DFT results

Calculations on tetragonal Y2NbPt3Si4 (space group P-4m2, No. 115) with r2SCAN yield an average net Bader charge per Y atom of 1.79 e, an average net Bader charge per Nb atom of 0.93 e, an average net Bader charge per Pt atom of -2.11 e and an average net Bader charge per Si atom of 0.46 e.